Computed values

Compound & Symmetry & Functional & Result \\
\hline
Tl$_2$CuMnBr$_5$ & Cmc2$_1$ & r²SCAN+U+rVV10 & energy above hull 24 meV/atom; density 6.03 g/cm³; formation energy with spin-orbit coupling -0.874 eV/atom \\
AgCuTiS$_3$ & P2$_1$/m & HSE06 & theoretical band gap 0.99 eV \\